We ran PBEsol+DMFT on ZrMoS4 [Pmmn] and found that its electronic heat capacity coefficient γ is 14.166 mJ/(mol K²).
When ordered TiMnNiGa0.5Al0.5 [P-4m2, No. 115] is calculated with PBEsol+DMFT, the electronic heat capacity coefficient γ is 2.280 mJ/(mol K²).
When TcPt3O6 [Cmmm] (-3% biaxial strain in the (010) plane) is calculated with PBEsol+DMFT, the electronic heat capacity coefficient γ is 14.97 mJ/(mol K²).
When Co2B (dicobalt boride) [I4/mcm, No. 140] is calculated with PBEsol+DMFT, the electronic heat capacity coefficient γ is 32.49 mJ/(mol K²). When it is measured, the Sommerfeld coefficient is 13.401 mJ/(mol K²).
When V3N2(0001) [R-3c, No. 167] (film thickness 9.4 Å) is calculated with PBEsol+DMFT, the electronic heat capacity coefficient γ is 16.670 mJ/(mol K²).
We ran PBEsol+DMFT on VCo2 [Fd-3m, No. 227] and found that its electronic heat capacity coefficient γ is 20.754 mJ/(mol K²).
When Co2TaSi2 [Fmmm, No. 69] is calculated with PBEsol+DMFT, the electronic heat capacity coefficient γ is 5.970 mJ/(mol K²).
When TaCo4Si5 [P4/mmm, No. 123] (using the TaCo4Al5 cell parameters) is calculated with PBEsol+DMFT, the electronic heat capacity coefficient γ is 30.53 mJ/(mol K²).
We ran PBEsol+DMFT on CoPdP(100) [P4/nmm, No. 129] (film thickness 3.6 Å) and found that its electronic heat capacity coefficient γ is 4.263 mJ/(mol K²).
We ran PBEsol+DMFT on NbTiMn4 [F-43m, No. 216] and found that its electronic heat capacity coefficient γ is 40.884 mJ/(mol K²).
We ran PBEsol+DMFT on NiSn [P63/mmc, No. 194] (-1.5% [0001] uniaxial strain) and found that its electronic heat capacity coefficient γ is 2.874 mJ/(mol K²).
We ran PBEsol+DMFT on NiS (nickel(II) sulfide) [R-3m, No. 166] and found that its electronic heat capacity coefficient γ is 4.052 mJ/(mol K²). In the lab, NiS (NiAs type, P63/mmc) shows a Sommerfeld coefficient of 6 mJ/(mol K²) (approximate, metallic high-temperature or high-pressure phase).